{"formula": "Ga4GeSb2Te", "sg": "I-42m", "case": "carbon replacing antimony", "xc": "HSE", "(0/-1) level relative to the valence band maximum [eV]": 0.01, "(0/-1) level's depth below the conduction band minimum [eV]": 0.90}
{"formula": "Ag3NbS2Se2", "sg": "Cmm2", "case": "tungsten replacing niobium", "xc": "r2SCAN+rVV10 with HSE06 band edges", "(+1/0) level relative to the valence band maximum [eV]": 1.09, "(+1/0) level's depth below the conduction band minimum [eV]": 1.19, "(0/-1) level relative to the valence band maximum [eV]": 2.02, "(0/-1) level's depth below the conduction band minimum [eV]": 0.26}
{"formula": "YScO3", "sg": "Pnma", "case": "interstitial O", "xc": "HSE", "remark": "further charges may be stable", "(0/-2) level relative to the valence band maximum [eV]": 2.50, "(0/-2) level's depth below the conduction band minimum [eV]": 3.83}
{"formula": "2H-MoSe2", "case": "interstitial hydrogen", "xc": "HSE", "(+1/0) level relative to the valence band maximum [eV]": 0.96, "(+1/0) level's depth below the conduction band minimum [eV]": 0.46}
{"formula": "low carnegieite (AlNaO4Si)", "case": "oxygen monovacancy, Wyck. 4a, frac. coords. 0.24 0.35 0.4", "xc": "DD-RSH-CAM", "remark": "further charges may be stable", "(+2/0) level relative to the valence band maximum [eV]": 4.89, "(+2/0) level's depth below the conduction band minimum [eV]": 4.79}
{"formula": "cristobalite-type AsBO4", "case": "silicon replacing boron", "xc": "HSE", "(+1/-1) level relative to the valence band maximum [eV]": 4.88, "(+1/-1) level's depth below the conduction band minimum [eV]": 1.98}
{"formula": "Ca6GaN5", "sg": "P63/mcm", "case": "calcium monovacancy", "xc": "r2SCAN with HSE06 band edges", "remark": "further charges may be stable", "(+4/+3) level relative to the valence band maximum [eV]": 0.10, "(+4/+3) level's depth below the conduction band minimum [eV]": 1.53, "(+3/+2) level relative to the valence band maximum [eV]": 0.60, "(+3/+2) level's depth below the conduction band minimum [eV]": 1.03, "(+2/-2) level relative to the valence band maximum [eV]": 1.17, "(+2/-2) level's depth below the conduction band minimum [eV]": 0.46}
{"formula": "HgBeS2", "sg": "Pna21", "case": "Cl on S's site, site 4a at 0.11 0.16 0.6", "xc": "HSE", "remark": "further charges may be stable", "(+1/-1) level relative to the valence band maximum [eV]": 2.47, "(+1/-1) level's depth below the conduction band minimum [eV]": 0.11}
{"formula": "ZB AsGa", "case": "gallium–hydrogen complex (Ga_As–H_i)", "xc": "HSE", "(+1/0) level relative to the valence band maximum [eV]": 0.18, "(+1/0) level's depth below the conduction band minimum [eV]": 1.16, "(0/-1) level relative to the valence band maximum [eV]": 0.43, "(0/-1) level's depth below the conduction band minimum [eV]": 0.92}
{"formula": "alpha-GeSe", "sg": "Pnma", "case": "interstitial H", "xc": "r2SCAN+rVV10 with HSE06 band edges", "(+1/-1) level relative to the valence band maximum [eV]": 0.87, "(+1/-1) level's depth below the conduction band minimum [eV]": 0.49}
{"formula": "BeCu2S4Si", "sg": "I-42m", "case": "antisite beryllium on the silicon sublattice", "xc": "HSE", "(0/-1) level relative to the valence band maximum [eV]": 0.45, "(0/-1) level's depth below the conduction band minimum [eV]": 2.26, "(-1/-2) level relative to the valence band maximum [eV]": 0.83, "(-1/-2) level's depth below the conduction band minimum [eV]": 1.88}
{"formula": "BiO4Y", "sg": "P2/c", "case": "native bismuth interstitial", "xc": "r2SCAN with HSE06 band edges", "remark": "further charges may be stable", "(+5/+3) level relative to the valence band maximum [eV]": 1.32, "(+5/+3) level's depth below the conduction band minimum [eV]": 0.84, "(+3/+1) level relative to the valence band maximum [eV]": 1.93, "(+3/+1) level's depth below the conduction band minimum [eV]": 0.23}
{"formula": "zinc-blende ZnSe", "sg": "F-43m", "case": "Ta on Zn's site", "xc": "HSE", "remark": "further charges may be stable", "(+3/+2) level relative to the valence band maximum [eV]": 0.47, "(+3/+2) level's depth below the conduction band minimum [eV]": 1.94, "(+2/+1) level relative to the valence band maximum [eV]": 0.88, "(+2/+1) level's depth below the conduction band minimum [eV]": 1.53}
{"formula": "antiperovskite Ca3BiN", "sg": "Pm-3m", "case": "interstitial H", "xc": "DD-RSH-CAM", "(+1/0) level relative to the valence band maximum [eV]": 1.08, "(+1/0) level's depth below the conduction band minimum [eV]": 0.00}
{"formula": "ordered MgBr0.5Cl1.5", "sg": "R-3m", "case": "oxygen replacing bromine", "xc": "r2SCAN+rVV10 with HSE06 band edges", "(+1/0) level relative to the valence band maximum [eV]": 0.83, "(+1/0) level's depth below the conduction band minimum [eV]": 5.69, "(0/-1) level relative to the valence band maximum [eV]": 1.97, "(0/-1) level's depth below the conduction band minimum [eV]": 4.55}
{"formula": "Bi14Mo5O36", "sg": "C2", "case": "native oxygen interstitial", "xc": "r2SCAN with HSE06 band edges", "remark": "further charges may be stable", "(0/-2) level relative to the valence band maximum [eV]": 1.30, "(0/-2) level's depth below the conduction band minimum [eV]": 2.34}
{"formula": "brookite O2Ti", "case": "oxygen monovacancy, 8c site (0.18, 0.51, 0.35)", "xc": "DD-RSH-CAM", "remark": "further charges may be stable", "(+2/+1) level relative to the valence band maximum [eV]": 4.66, "(+2/+1) level's depth below the conduction band minimum [eV]": 0.02, "(+1/0) level relative to the valence band maximum [eV]": 4.68, "(+1/0) level's depth below the conduction band minimum [eV]": 0.00}
{"formula": "polar orthorhombic HfO2", "sg": "Pca21", "case": "silicon–tantalum complex (Si_Hf–Ta_Hf)", "xc": "r²SCAN", "remark": "some electrons of Si_Hf–Ta_Hf(-4) may be the host's own; some electrons of Si_Hf–Ta_Hf(-6) may be the host's own; Si_Hf–Ta_Hf(-6) may not be converged; the host may rearrange around Si_Hf–Ta_Hf(-6); the host may rearrange around Si_Hf–Ta_Hf(-4)", "(-4/-6) level relative to the valence band maximum [eV]": 4.88}
{"formula": "ordered Cd0.5Zn0.5Te", "sg": "Cm", "case": "native cadmium interstitial", "xc": "HSE", "(+2/+1) level relative to the valence band maximum [eV]": 1.19, "(+2/+1) level's depth below the conduction band minimum [eV]": 0.64, "(+1/0) level relative to the valence band maximum [eV]": 1.43, "(+1/0) level's depth below the conduction band minimum [eV]": 0.40}
{"formula": "antiperovskite Ca3OSn", "sg": "Pm-3m", "case": "tin monovacancy", "xc": "DD-RSH-CAM", "remark": "further charges may be stable", "(+2/+1) level relative to the valence band maximum [eV]": 0.18, "(+2/+1) level's depth below the conduction band minimum [eV]": 0.01, "(+1/0) level relative to the valence band maximum [eV]": 0.19, "(+1/0) level's depth below the conduction band minimum [eV]": 0.00}
{"formula": "novgorodovaite (Ca2(C2O4)Cl2·2H2O)", "case": "nitrogen replacing oxygen, on the 8j site with fractional coordinates 0.11, 0.32, 0.99", "xc": "r2SCAN with HSE06 band edges", "(+1/0) level relative to the valence band maximum [eV]": 2.80, "(+1/0) level's depth below the conduction band minimum [eV]": 2.45, "(0/-1) level relative to the valence band maximum [eV]": 3.21, "(0/-1) level's depth below the conduction band minimum [eV]": 2.05}
{"formula": "AsIn3Se6", "sg": "P-1", "case": "selenium monovacancy, site multiplicity 2, Wyckoff letter i, coordinates 0.26, 0.95, 0.09", "xc": "DD-RSH-CAM", "remark": "further charges may be stable", "(+2/0) level relative to the valence band maximum [eV]": 1.12, "(+2/0) level's depth below the conduction band minimum [eV]": 0.47}
{"formula": "Ca2O4Ti", "sg": "Pnma", "case": "oxygen monovacancy, 4c site (0.05, 0.25, 0.72)", "xc": "r2SCAN with HSE06 band edges", "remark": "further charges may be stable", "(+2/+1) level relative to the valence band maximum [eV]": 3.04, "(+2/+1) level's depth below the conduction band minimum [eV]": 2.79, "(+1/0) level relative to the valence band maximum [eV]": 3.63, "(+1/0) level's depth below the conduction band minimum [eV]": 2.20}
{"formula": "P2S8Zn3", "sg": "P-4n2", "case": "native sulfur interstitial", "xc": "HSE", "(+2/0) level relative to the valence band maximum [eV]": 0.55, "(+2/0) level's depth below the conduction band minimum [eV]": 2.91, "(0/-2) level relative to the valence band maximum [eV]": 2.74, "(0/-2) level's depth below the conduction band minimum [eV]": 0.72}
{"formula": "Ba3Nb2O9Zn", "sg": "P-3m1", "case": "barium monovacancy, Wyckoff 2d, x = 1/3, y = 2/3, z = 0.34", "xc": "HSE", "remark": "further charges may be stable", "(+4/+3) level relative to the valence band maximum [eV]": 0.64, "(+4/+3) level's depth below the conduction band minimum [eV]": 3.71, "(+3/+2) level relative to the valence band maximum [eV]": 0.82, "(+3/+2) level's depth below the conduction band minimum [eV]": 3.53, "(+2/-2) level relative to the valence band maximum [eV]": 1.00, "(+2/-2) level's depth below the conduction band minimum [eV]": 3.35}
{"formula": "Hf3N4", "sg": "C2/m", "case": "carbon replacing nitrogen, site multiplicity 4, Wyckoff letter i, coordinates 0.38, 0, 0.11", "xc": "HSE", "(0/-1) level relative to the valence band maximum [eV]": 0.65, "(0/-1) level's depth below the conduction band minimum [eV]": 1.24}
{"formula": "Ti3GeO8", "sg": "C222", "case": "Nb on Ti's site, site 4k at 0.25 0.25 0.75", "xc": "DD-RSH-CAM", "remark": "further charges may be stable", "(+1/0) level relative to the valence band maximum [eV]": 4.47}
{"formula": "RbZr2(PO4)3", "sg": "R-3c", "case": "Sc on Zr's site", "xc": "r2SCAN with HSE06 band edges", "remark": "further charges may be stable", "(0/-1) level relative to the valence band maximum [eV]": 1.53, "(0/-1) level's depth below the conduction band minimum [eV]": 4.79}
{"formula": "BiS3Sc", "sg": "P21/m", "case": "nitrogen replacing sulfur, site multiplicity 2, Wyckoff letter e, coordinates 0.52 0.25 0.36", "xc": "HSE", "(+2/+1) level relative to the valence band maximum [eV]": 0.01, "(+2/+1) level's depth below the conduction band minimum [eV]": 1.81, "(+1/-1) level relative to the valence band maximum [eV]": 0.46, "(+1/-1) level's depth below the conduction band minimum [eV]": 1.36}
{"formula": "C2N2O2Sr", "sg": "R3c", "case": "antisite oxygen on the nitrogen sublattice, on the 18b lattice site at 0.04, 0.13, 0.38", "xc": "HSE", "(+1/-1) level relative to the valence band maximum [eV]": 3.99, "(+1/-1) level's depth below the conduction band minimum [eV]": 1.39}
{"formula": "AlSr2Te5Y", "sg": "Cmc21", "case": "yttrium monovacancy", "xc": "r2SCAN+rVV10 with HSE06 band edges", "remark": "further charges may be stable", "(+1/-1) level relative to the valence band maximum [eV]": 0.59, "(+1/-1) level's depth below the conduction band minimum [eV]": 1.18, "(-2/-3) level relative to the valence band maximum [eV]": 1.18, "(-2/-3) level's depth below the conduction band minimum [eV]": 0.59}
{"formula": "w-AlN", "case": "sulfur–scandium complex (S_N–Sc_Al)", "xc": "PBE0", "remark": "at or just beyond a band edge in HSE06", "(0/-1) level relative to the valence band maximum [eV]": 6.08, "(0/-1) level's depth below the conduction band minimum [eV]": 0.24}